[HSE06] Ba3OS2 (C2/c): computed VBM–CBM gap = 3.85 eV
[HSE06] K4AgBr6 (P4/mnc): computed VBM–CBM gap = 0.83 eV
[r²SCAN] titanium niobium carbide (Ti3NbC4) (Cmmm): computed VBM–CBM gap = 0.00 eV
[r2SCAN50] GaBP2 (R3m): computed VBM–CBM gap = 3.29 eV